DFT results

Formula & Space group & Functional & Result \\
\hline
CoNi6Zn & P4/mmm & r2SCAN meta-GGA & (ρλ)_max (worst transport axis) 12.2 ×10⁻¹⁶ Ω m²; transport spin polarization 59 % \\
tetragonal Mn$_2$Ni$_9$Bi & P4/mmm & r2SCAN meta-GGA & (ρλ)_max (worst transport axis) 17.3 ×10⁻¹⁶ Ω m²; transport spin polarization 76 % \\
tetragonal PrNiSb$_2$ & P4/nmm & r2SCAN meta-GGA & (ρλ)_max (worst transport axis) 44.9 ×10⁻¹⁶ Ω m² \\
BaIrZn3 & Imma & r2SCAN meta-GGA & (ρλ)_max (worst transport axis) 31.8 ×10⁻¹⁶ Ω m² \\
tetragonal PdPtCuIn & I$\bar{4}$m2 & r2SCAN meta-GGA & (ρλ)_max (worst transport axis) 15.4 ×10⁻¹⁶ Ω m² \\
Pd13In2 & P-1 & r2SCAN meta-GGA & (ρλ)_max (worst transport axis) 14.0 ×10⁻¹⁶ Ω m² \\
hexagonal TaMnGaC & P6$_3$mc & r2SCAN meta-GGA & (ρλ)_max (worst transport axis) 128 ×10⁻¹⁶ Ω m² \\
orthorhombic Rh$_5$Ir & Cmmm & r2SCAN meta-GGA & (ρλ)_max (worst transport axis) 4.73 ×10⁻¹⁶ Ω m² \\
tetragonal Ba$_3$Mn$_2$S$_7$ & I4/mmm & r2SCAN meta-GGA & (ρλ)_max (worst transport axis) 271 ×10⁻¹⁶ Ω m²; transport spin polarization 87 % \\
tetragonal YTiIr$_2$Ga & I$\bar{4}$m2 & r2SCAN meta-GGA & (ρλ)_max (worst transport axis) 21.1 ×10⁻¹⁶ Ω m² \\
Ca2NiIrZn & Imm2 & r2SCAN meta-GGA & (ρλ)_max (worst transport axis) 25.2 ×10⁻¹⁶ Ω m² \\
Y2ZnGa3 & Pmm2 & r2SCAN meta-GGA & (ρλ)_max (worst transport axis) 20.1 ×10⁻¹⁶ Ω m² \\
YPtAu2 & I-4m2 & r2SCAN meta-GGA & (ρλ)_max (worst transport axis) 17.9 ×10⁻¹⁶ Ω m² \\
monoclinic BiSb$_7$ & Pm & r2SCAN+rVV10 & (ρλ)_max (worst transport axis) 150 ×10⁻¹⁶ Ω m² \\
orthorhombic La$_2$AgMnSe$_5$ & Cmcm & r2SCAN meta-GGA & (ρλ)_max (worst transport axis) 131 ×10⁻¹⁶ Ω m²; transport spin polarization 60 % \\
monoclinic Y$_3$IrCu$_3$ & C2/m & r2SCAN meta-GGA & (ρλ)_max (worst transport axis) 28.8 ×10⁻¹⁶ Ω m² \\
orthorhombic Sr$_8$In$_2$Si & Immm & r2SCAN meta-GGA & (ρλ)_max (worst transport axis) 131 ×10⁻¹⁶ Ω m²; transport spin polarization 61 % \\
monoclinic La$_4$CTe$_2$S & P2/m & r2SCAN+rVV10 & (ρλ)_max (worst transport axis) 72.2 ×10⁻¹⁶ Ω m² \\
monoclinic Rh$_3$Se$_2$ & C2/c & r2SCAN meta-GGA & (ρλ)_max (worst transport axis) 25.5 ×10⁻¹⁶ Ω m² \\
monoclinic Ba$_3$MgSn & P2$_1$/c & r2SCAN meta-GGA & (ρλ)_max (worst transport axis) 113 ×10⁻¹⁶ Ω m² \\
orthorhombic Sc$_3$Fe$_2$Ge$_7$ & Cmmm & r2SCAN meta-GGA & (ρλ)_max (worst transport axis) 37.9 ×10⁻¹⁶ Ω m² \\
orthorhombic ZrNi$_4$Zn$_3$ & Pmma & r2SCAN meta-GGA & (ρλ)_max (worst transport axis) 42.1 ×10⁻¹⁶ Ω m² \\
ErRuSi & Pnma & r2SCAN meta-GGA & (ρλ)_max (worst transport axis) 29.3 ×10⁻¹⁶ Ω m² \\
monoclinic Ca$_8$Mg$_2$Au & C2/m & r2SCAN meta-GGA & (ρλ)_max (worst transport axis) 21.2 ×10⁻¹⁶ Ω m² \\
Ni3Al2 & P4/mmm & r2SCAN meta-GGA & (ρλ)_max (worst transport axis) 18.3 ×10⁻¹⁶ Ω m²; transport spin polarization 24 % \\
tetragonal Ni$_4$PtCu$_{15}$ & P4/mmm & r2SCAN meta-GGA & (ρλ)_max (worst transport axis) 9.76 ×10⁻¹⁶ Ω m² \\
orthorhombic Sc$_4$RhAu$_3$ & Pmmm & r2SCAN meta-GGA & (ρλ)_max (worst transport axis) 10.9 ×10⁻¹⁶ Ω m² \\
monoclinic PdAu$_3$Ga$_2$ & C2/m & r2SCAN meta-GGA & (ρλ)_max (worst transport axis) 17.9 ×10⁻¹⁶ Ω m² \\
MgIn5 & P4/mmm & r2SCAN meta-GGA & (ρλ)_max (worst transport axis) 11.0 ×10⁻¹⁶ Ω m² \\
Sr2Os3B5 & C2 & r2SCAN meta-GGA & (ρλ)_max (worst transport axis) 38.4 ×10⁻¹⁶ Ω m² \\
SrZn3Sn2 & C2/m & r2SCAN meta-GGA & (ρλ)_max (worst transport axis) 59.6 ×10⁻¹⁶ Ω m² \\
Sr2RhAs2 & C2/m & r2SCAN+rVV10 & (ρλ)_max (worst transport axis) 76.7 ×10⁻¹⁶ Ω m² \\